A vacancy on the Te sublattice (V_Te) in CaTe2O5 (P21/c, #14) (4e Wyckoff site, (x, y, z) = (0.26, 0.68, 0.22)) was studied in HSE06, where its donor level (0/+) above Ev equals 1.18 eV, its donor level (0/+) below Ec equals 3.53 eV, its acceptor level (-/0) above Ev equals 2.31 eV and its acceptor level (-/0) below Ec equals 2.41 eV.
Within HSE06, interstitial H (H_i) in AgInS2 (R-3m, #166) is found to have a donor level (0/+) above Ev of 0.90 eV and a donor level (0/+) below Ec of 0.01 eV.
Within PBE0, the Mg-Lu pair (Mg_Hf–Lu_Hf) in monoclinic HfO2 (P21/c, #14) (remark: the host may rearrange around Lu_Hf–Mg_Hf(+2); the host may rearrange around Lu_Hf–Mg_Hf(+1)) is found to have a double donor level (+/2+) above Ev of 0.60 eV.
Within DD-RSH-CAM, O-site N (N_O) in Dion–Jacobson CsBa2Ta3O10 (2e Wyckoff site, (x, y, z) = (0, 0.5, 0.5)) is found to have an acceptor level (-/0) above Ev of 2.44 eV and an acceptor level (-/0) below Ec of 2.30 eV.
Ba-site K (K_Ba) in Ba8Al10O5(BO3)12 (P-1, #2) (on the 2i (0.28, 0.45, 0.86) site) was studied in HSE06 (remark: further charges may be stable), where its acceptor level (-/0) above Ev equals 0.95 eV and its acceptor level (-/0) below Ec equals 5.30 eV.
Within HSE06, interstitial Si (Si_i) in molybdenite (MoS2) (P63/mmc, #194) (remark: further charges may be stable) is found to have a double donor level (+/2+) above Ev of 0.84 eV, a double donor level (+/2+) below Ec of 0.61 eV, a transition level (2-/+) above Ev of 1.07 eV and a transition level (2-/+) below Ec of 0.38 eV.
Within HSE06, S vacancy in Rb3Pr3P4S16 (P-1) (site 2i at 0.27 0.08 0.7) (remark: further charges may be stable; 4f levels left out) is found to have a double donor level (+/2+) above Ev of 0.43 eV, a double donor level (+/2+) below Ec of 2.84 eV, a donor level (0/+) above Ev of 0.85 eV and a donor level (0/+) below Ec of 2.42 eV.
Within HSE06, Ga on Al's site next to a vacancy of Al in wurtzite AlN (P63mc) (remark: Ga_Al–v_Al can rearrange into a lower defect) is found to have a triple acceptor level (3-/2-) above Ev of 2.86 eV and a triple acceptor level (3-/2-) below Ec of 2.74 eV.
Within HSE06, a vacancy on the La sublattice (V_La) in La2ZnPdO6 (P21/c, #14) is found to have a triple acceptor level (3-/2-) above Ev of 0.94 eV and a triple acceptor level (3-/2-) below Ec of 2.00 eV.
Within r2SCAN with HSE06 band edges, interstitial H (H_i) in SiO2 (I-42d, #122) is found to have a donor level (0/+) above Ev of 4.87 eV, a donor level (0/+) below Ec of 2.84 eV, an acceptor level (-/0) above Ev of 5.09 eV and an acceptor level (-/0) below Ec of 2.62 eV.
O-site N (N_O) in C10H10Na2O8S2 (P21/c, #14) (4e Wyckoff site, (x, y, z) = (0.18, 0.61, 0.84)) was studied in HSE06, where its donor level (0/+) above Ev equals 0.81 eV, its donor level (0/+) below Ec equals 2.93 eV, its acceptor level (-/0) above Ev equals 2.40 eV and its acceptor level (-/0) below Ec equals 1.34 eV.
Within HSE06, Ti-site Au (Au_Ti) in rutile TiO2 (P42/mnm, #136) (remark: further charges may be stable) is found to have a transition level (-/+) above Ev of 1.59 eV, a transition level (-/+) below Ec of 1.81 eV, a double acceptor level (2-/-) above Ev of 2.28 eV, a double acceptor level (2-/-) below Ec of 1.12 eV, a triple acceptor level (3-/2-) above Ev of 2.58 eV and a triple acceptor level (3-/2-) below Ec of 0.82 eV.